Calculations on Sr3CuFe2O9 (P-3m1) with r2SCAN+U yield a volume-specific absorption cross-section σ<sub>abs</sub>/V of a small sphere in H₂O (400–700 nm) of 20 μm²/μm³ and a volume-specific absorption cross-section σ<sub>abs</sub>/V of a small sphere in H₂O (700–1350 nm) of 21 μm²/μm³.